Calculated properties

GW (G₀W₀@r2SCAN) run on PbSnSTe (P21/m), (010) surface, 6.5 Å film finished: theoretical Eg^dir = 1.586 eV